| formula | symmetry | method | result |
|---|---|---|---|
| SnPbSi2Ge4 | I-4 | PET-OMAD-S (machine-learned potential) | volume of the conventional unit cell (Z = 2) 402.1 Å³ |
| delta1-molybdenum mononitride | - | OFR2 | unit-cell volume (Z = 1) 20.07 Å³ |
| wurtzite aluminum phosphide | - | LAK | unit cell volume 83.11 Å³; number of formula units Z 2 |
| SbAs7O20 | P1 | r²SCAN+rVV10 | unit-cell volume (Z = 1) 350.6 Å³ |
| Mg2SnS3 | P-3m1 | DFT (r2SCAN) | unit-cell volume 120.3 Å³; number of atoms in the cell 6 |
| Zr4Zn2S | C2/m | PET-OMAD-S (machine-learned potential) | conventional cell volume (Z = 2) 265.1 Å³ |
| layered perovskite distrontium ruthenate | I4/mmm | HSEsol | volume of the conventional unit cell 185.4 Å³; number of atoms in the cell 14 |
| Rb2CaCd2O4 | C2/m | DFT (LDA) | unit cell volume 313.8 Å³; number of formula units Z 2; volume per atom 17.44 Å³ |
| AlGe2Sb | I-42d | HISS | conventional cell volume 416.3 Å³; number of formula units Z 4 |
| Zn(OH)2·H2O | P1 | DFT (r2SCAN) | unit cell volume (24 atoms) 230.6 Å³; volume per atom 9.610 Å³ |
| YBi3O2S4 | Cm | DFT (PBEsol) | conventional cell volume 411.0 Å³; number of atoms in the cell 20 |
| AgIn6Bi | P4/mmm | DFT (PBEsol) | conventional cell volume 199.7 Å³; number of formula units Z 1 |
| EuCuF4 | I4/mcm | DFT (r2SCAN) | unit cell volume (24 atoms) 331.4 Å³ |
| NiCrF6 | R-3 | r²SCAN+rVV10 | cell volume V (hexagonal axes) 264.5 Å³; number of formula units Z 3 |
| Sr2NiPt3Si4 | P-4m2 | AM05 | cell volume 175.3 Å³; number of atoms in the cell 10 |
| zirconium nitride | Immm | MACE-MPA-0 (machine-learned potential) | unit cell volume (4 atoms) 48.97 Å³ |